When Pb7Se6Te in #160 is calculated with HSE06 hybrid DFT, the unit cell volume (hexagonal axes, Z = 3) is 1664 Å³ and the volume per atom is 39.63 Å³.
When GdRu5Si3B in #129 is calculated with r2SCAN meta-GGA, the unit cell volume (Z = 2) is 284.4 Å³.
We ran EAM (force field) on CuAl3 in #221 and found that its unit cell volume is 54.86 Å³ and its number of formula units Z is 1.
We ran GFN1-xTB (tight binding) on Ag6Au in #69 and found that its unit cell volume (Z = 4) is 532.6 Å³.
When Ba4GeAt4 in #12 is calculated with r2SCAN+rVV10, the unit cell volume is 869.2 Å³ and the number of formula units Z is 2.
We ran r2SCAN+U on MgMnTi(PO4)3 in Cc and found that its unit cell volume is 864.0 Å³ and its number of formula units Z is 4.
When GeGa4Te7 in #164 is calculated with rev-vdW-DF2, the unit cell volume is 322.2 Å³ and the number of atoms in the cell is 12.
We ran DFT (PBEsol) on Li4NbO4 in #87 and found that its unit cell volume is 190.0 Å³ and its number of formula units Z is 2.